First-principles data

| crystal | space group | method | remark | result |
|---|---|---|---|---|
| fcc Al(111) on a monoclinic Ba2Bi2O5(100) substrate | - | r2SCAN+rVV10 with HSE06 band edges | this method failed a lab check: a barrier's change between two metals on one substrate | electron barrier 0.45 eV; hole barrier 2.28 eV |
| Pd2AgAu3In3 | P-62m | DFT-r2SCAN | - | reflectance (450 nm) 53 %; reflectance (550 nm) 56 %; reflectance (633 nm) 74 %; reflectance (650 nm) 76 % |
| AgCuAs2O6 | C2/c | DFT-r2SCAN | elastically unstable | elastic constant (C44) 6.0 GPa; elastic constant (C55) 23.8 GPa; elastic constant (C66) 14.1 GPa; elastic constant (C15) 16.3 GPa; elastic constant (C25) 8.6 GPa; elastic constant (C35) 21.3 GPa |
| ordered In0.875Al0.125N | Amm2 | PET-MAD-S 1.6 (machine-learned potential) | - | shear modulus (Hill average) 60.85 GPa; Young's modulus (Hill average) 160.1 GPa; Poisson's ratio (Hill average) 0.316; Vickers hardness (empirical estimate) 9.188 GPa; longitudinal speed of sound in a polycrystal 5.859 km/s; transverse speed of sound in a polycrystal 3.039 km/s |